First-principles data

With r2SCAN, we obtain for MoRu$_2$Ni$_2$ (space group I4mm) (+3% shear strain between [001] and [110]) a lowest q = 0 optical phonon frequency ν$_{opt}$ (minus sign if imaginary) of 110.8 cm⁻¹.